Simulation summary

r²SCAN run on Pt2CoZr in P4/mmm finished: quadrupole coupling size (Co) = 39.1 MHz, highest NQR line (Co) = 8.37 MHz
r²SCAN run on Al6PdLa in P4/mmm finished: colour CIELAB (L*) = 80, colour CIELAB (a*) = 1, colour CIELAB (b*) = 0.00, colour CIELAB (C*) = 1